First-principles data

Within DFT (LDA), GaCsCl₃ (Pm3̄m, No. 221) (remark: without LO-TO splitting) is found to have a highest phonon wavenumber at q = 0 (without LO–TO splitting) of 190 cm-1.
Within DFT (PBEsol), WMo2Cr (P4/mmm) (remark: without LO-TO splitting) is found to have a highest phonon wavenumber at q = 0 (without LO–TO splitting) of 262 cm-1.